Calculated properties

- VMoO2 (Pc, No. 7): r2SCAN+U rms displacement at 298 K (O, a) 0.069 Å, rms displacement at 298 K (O, b) 0.074 Å, rms displacement at 298 K (O, c) 0.074 Å
- ordered Cs0.75Na0.25Te (Immm, No. 71): HSE06 longest distance from Cs to its first shell of neighbours 4.414 Å